According to HSE03, MoGaO4 (I41md) (remark: other calculations of this phase find no net moment) has a magnetic moment per formula unit of 1.00 μB. At the r2SCAN level, Sr4SnRuO8 (strontium tin ruthenium oxide) (P4/mmm) (remark: the magnetic order is undecided) shows a magnetic moment per formula unit of 2.04 μB. According to AM05, Sc2CrCo9 intermetallic (P4/mmm) (remark: doubtful; another spin order may be lower) has a magnetic moment per formula unit of 6.91 μB. According to PBE, Cs3LuBr6 (R-3c) has a magnetic moment per formula unit of 0.00 μB. At the PBEsol level, SrPtNi4 intermetallic (P-6m2) (remark: another spin order may be lower) shows a magnetic moment per formula unit of 1.42 μB. According to r2SCAN+rVV10, IrBi4I2 (I4/m) has a magnetic moment per formula unit of 0.00 μB. According to r2SCAN, AlNbO3 (P-6m2) has a magnetic moment per formula unit of 0.00 μB. According to r2SCAN, orthorhombic PdSe2 (Pbca) has a magnetic moment per formula unit of 0.00 μB. According to HSE06, Ba12Sr4Ca7Mo8O45(BO3) (Cm) (remark: the magnetic order is undecided) has a magnetic moment per formula unit of 1.00 μB. At the r2SCAN+rVV10 level, TaVSbTe6 (P-1) (remark: the magnetic order is undecided) shows a magnetic moment per formula unit of 0.00 μB. At the r2SCAN level, TaV2ReB8 (tantalum vanadium rhenium boride) (P6/mmm) shows a magnetic moment per formula unit of 0.00 μB. According to r2SCAN, AuCu3-type ScPd3 has a magnetic moment per formula unit of 0.00 μB.